DFT results

B3LYP run on calcium zinc tin oxide Ca7Zn24SnO32 (space group #1) finished: cell volume = 866.6 Å³, number of atoms in the cell = 64, volume per atom = 13.54 Å³
r2SCAN+rVV10 run on ZnAl2GeSe6 (space group Pna21) finished: cell volume (40 atoms) = 988.0 Å³, volume per atom = 24.70 Å³
r2SCAN+rVV10 run on ZnIn2Se4 (space group I-4) finished: cell volume (Z = 2) = 375.1 Å³, volume per atom = 26.79 Å³
r2SCAN meta-GGA run on 10H-SiC (space group #156) finished: cell volume (20 atoms) = 206.6 Å³
PET-OMat-S (machine-learned potential) run on ordered Sn0.75Ge0.25O2 (space group #3) finished: cell volume (12 atoms) = 139.7 Å³
DFT (PBEsol) run on gallium aluminum selenide GaAlSe2 (space group #62) finished: cell volume = 372.3 Å³, number of formula units Z = 4
DFT (PBEsol) run on Cu3Au-type Pd3Pb finished: cell volume = 65.84 Å³, number of formula units Z = 1
MS-PBEl run on YScCS (space group #160) finished: cell volume (hexagonal axes, Z = 3) = 208.5 Å³